{"compound": "lead tetrachloride", "space_group": "C2/c", "method": "r2SCAN+rVV10", "energy above hull [meV/atom]": 109, "cohesive energy [eV/atom]": 2.52, "density [g/cm³]": 3.93, "formation energy with spin-orbit coupling [eV/atom]": -0.818}
{"compound": "Ge2(SO3)(SeO3)3", "space_group": "R-3", "method": "r2SCAN+rVV10", "net moment [μB per atom]": 0.0}
{"compound": "Sc4Ir3 intermetallic", "space_group": "R-3m", "method": "DFT (r2SCAN)", "remark": "metallic, and in good metals electrons carry most of the heat", "electronic thermal conductivity by Wiedemann Franz at 300 K [W/(m K)]": 30, "bulk over shear modulus": 2.60, "longitudinal sound speed [km/s]": 4.63, "transverse sound speed [km/s]": 2.33, "mean sound speed [km/s]": 2.62, "Debye temperature [K]": 294, "minimum lattice thermal conductivity [W/(m K)]": 0.74}
{"compound": "NiS2O6", "space_group": "R3", "method": "r2SCAN+U+rVV10", "Curie Weiss temperature [K]": -15}
{"compound": "GaClBrI", "space_group": "P21/m", "method": "HLE16", "remark": "doubtful", "hole mass (harmonic mean over directions) [m_e]": 6.163}
{"compound": "Pd9In2Sb (palladium indium antimonide)", "space_group": "P4/mmm", "method": "DFT (r2SCAN)", "elastic constant (C11) [GPa]": 197, "elastic constant (C12) [GPa]": 149, "elastic constant (C13) [GPa]": 142, "elastic constant (C33) [GPa]": 197, "elastic constant (C44) [GPa]": 69.7, "elastic constant (C66) [GPa]": 70.1}
{"compound": "CdC6O4Cl2·3H2O", "space_group": "C2/c", "method": "r2SCAN+rVV10 shifted to the HSE06 gap", "calculated onset above band gap [eV]": 0.15, "onset of direct absorption at 10 per μm [eV]": 3.04, "direct absorption at 589 nm [per μm]": 0.00, "efficiency of an ideal solar cell 0.5 μm thick by direct absorption [%]": 11.8}
{"compound": "lanthanum orthoantimonate", "space_group": "Cmmm", "method": "DFT (LDA)", "bulk modulus [GPa]": 159}
{"compound": "BaRhAs2 (barium rhodium arsenide)", "space_group": "R-3m", "method": "DFT (r2SCAN)", "resistivity from phonons at 300 K (in the basal plane) [μΩ cm]": 30.69, "resistivity from phonons at 300 K (along c) [μΩ cm]": 80.48, "electron-phonon coupling constant λ": 0.588, "electrons' mean free path at 300 K [nm]": 5.306}
{"compound": "NiV4S8 (nickel vanadium sulfide)", "space_group": "C2/m", "method": "DFT (r2SCAN)", "energy above hull [meV/atom]": 22, "cohesive energy [eV/atom]": 4.64, "density [g/cm³]": 3.91}
{"compound": "Hf2ZnN (hafnium zinc nitride)", "space_group": "P63/mmc", "method": "DFT (r2SCAN)", "wavelength (dip in reflectance) [nm]": 500, "reflectance (dip in reflectance) [%]": 47}
{"compound": "CsIn2Sn2Cl7 (cesium indium tin chloride)", "space_group": "Imm2", "method": "r2SCAN+rVV10", "hole mass (along a) [m_e]": 0.25, "hole mass (along c) [m_e]": 1.4}
{"compound": "Ag2MgSiTe4", "space_group": "I-42m", "method": "r2SCAN+rVV10", "rms displacement along one axis at 298 K (Ag) [Å]": 0.187, "rms displacement along one axis at 298 K (Mg) [Å]": 0.154, "rms displacement along one axis at 298 K (Si) [Å]": 0.116, "rms displacement along one axis at 298 K (Te) [Å]": 0.138}
{"compound": "Rb2PdCl2F4", "space_group": "I4/mmm", "method": "hybrid DFT (HSE06)", "calculated band gap [eV]": 2.9}
{"compound": "copper selenate", "space_group": "P21/m", "method": "DFT (r2SCAN)", "mean Bader charge (Cu) [e]": 1.33, "mean Bader charge (Se) [e]": 2.96, "mean Bader charge (O) [e]": -1.07}
{"compound": "MgZn4Ga intermetallic", "space_group": "F-43m", "method": "DFT (r2SCAN)", "absorption of a small sphere in water (400 to 700 nm) [μm²/μm³]": 4.6, "absorption of a small sphere in water (700 to 1350 nm) [μm²/μm³]": 1.1}
{"compound": "Sr2MgSb2 (strontium magnesium antimonide)", "space_group": "Cmc21", "method": "r2SCAN+rVV10", "elastic constant (C11) [GPa]": 82.0, "elastic constant (C12) [GPa]": 26.5, "elastic constant (C13) [GPa]": 25.2, "elastic constant (C22) [GPa]": 61.4, "elastic constant (C23) [GPa]": 23.8, "elastic constant (C33) [GPa]": 37.8}
{"compound": "Na3AuO2 (sodium gold oxide)", "space_group": "P42/mnm", "system": "holes in the valence band", "method": "HSE06 with spin–orbit coupling", "remark": "The holes are so heavy that they may hop rather than move in bands, which the calculation assumes", "highest power factor over relaxation time (300 K) [×10¹⁰ W/(m K² s)]": 3.6, "highest power factor over relaxation time (600 K) [×10¹⁰ W/(m K² s)]": 3.9, "highest power factor over relaxation time (900 K) [×10¹⁰ W/(m K² s)]": 3.7}
{"compound": "TaV6Mo2 intermetallic", "space_group": "C2/m", "method": "DFT (r2SCAN)", "net spin moment (with spin-orbit coupling) [μB per formula unit]": 1.72}
{"compound": "LaPt3Au2 intermetallic", "space_group": "P6/mmm", "method": "DFT (r2SCAN)", "electrons per atom (filled shells, Au 5d)": 9.6, "band centre from the Fermi level (filled shells, Au 5d) [eV]": -4.93}
{"compound": "SrRhAgGe (strontium rhodium silver germanide)", "space_group": "P4/nmm", "method": "DFT (r2SCAN)", "interband ε2 (3 eV)": 8.4, "interband ε2 (5 eV)": 4.4}
{"compound": "Sc3GaC (scandium gallium carbide)", "space_group": "Pm-3m", "method": "DFT (r2SCAN)", "states at the Fermi level per eV per atom of its element (Sc 3d)": 0.098, "states at the Fermi level per eV per atom of its element (Ga 4s)": 0.00, "states at the Fermi level per eV per atom of its element (Ga 4p)": 0.019, "states at the Fermi level per eV per atom of its element (C 2p)": 0.002}
{"compound": "Ba2ZnAsSb", "space_group": "P21/m", "method": "hybrid DFT (HSE06)", "energy of formation [eV per atom]": -1.0}
{"compound": "Ba3BiRuIrO9", "space_group": "Cc", "method": "DFT (r2SCAN)", "mean Bader charge (Ba) [e]": 1.62, "mean Bader charge (Bi) [e]": 2.01, "mean Bader charge (Ru) [e]": 1.96, "mean Bader charge (Ir) [e]": 1.70, "mean Bader charge (O) [e]": -1.17}